H8 Rh2 Sr1 (Cmmm) was studied in r2SCAN, where its volume of the conventional unit cell (Z = 2) equals 177.3 Å³ and its volume per atom equals 8.060 Å³. Co1 Ni1 S4 (P21/c) was studied in r2SCAN, where its volume of the conventional unit cell (12 atoms) equals 177.1 Å³. magnesium orthostannate (Pbam) was studied in PBE, where its volume of the conventional unit cell equals 161.1 Å³, its number of atoms in the cell equals 14 and its volume per atom equals 11.51 Å³. Within PBE, silver bismuth selenide (P3m1) is found to have a volume of the conventional unit cell of 130.2 Å³ and a number of atoms in the cell of 4. B2 Cu2 S1 Se3 (C2) was studied in r2SCAN, where its volume of the conventional unit cell equals 258.1 Å³ and its number of atoms in the cell equals 16. Within PBEsol, In1 Pd1 Pt1 Sc1 (F-43m) is found to have a volume of the conventional unit cell of 273.5 Å³ and a number of atoms in the cell of 16. Within optB88-vdW, Cu2SiSe3 (Imm2) is found to have a volume of the conventional unit cell (Z = 2) of 265.5 Å³. Within r2SCAN, P1 Sc1 Te1 (P4/nmm) is found to have a volume of the conventional unit cell (6 atoms) of 138.9 Å³. Within PBE0, α-magnesium antimonide is found to have a volume of the conventional unit cell of 130.3 Å³ and a number of atoms in the cell of 5. Within PET-OMat-S (machine-learned potential), SrCo2Ge2 (Fmmm) is found to have a volume of the conventional unit cell (Z = 4) of 358.1 Å³. beta-sodium disulfide (P63/mmc) was studied in PBEsol, where its volume of the conventional unit cell (8 atoms) equals 173.5 Å³. Within PBE, Mo1 Nb2 P4 Ta1 (P-6m2) is found to have a volume of the conventional unit cell of 249.6 Å³ and a number of formula units Z of 2. Ca2 Hf1 O6 Ti1 (I4/m) was studied in HSE06, where its volume of the conventional unit cell (20 atoms) equals 239.5 Å³ and its volume per atom equals 11.98 Å³. Within PBEsol, C3 Nb1 Si2 (Imm2) is found to have a volume of the conventional unit cell of 137.8 Å³ and a number of atoms in the cell of 12. Within r2SCAN, BaSrPb2O6 (Imm2) is found to have a volume of the conventional unit cell of 308.0 Å³ and a number of atoms in the cell of 20. trigonal tellurium (P3121) was studied in PBE, where its volume of the conventional unit cell (3 atoms) equals 105.0 Å³.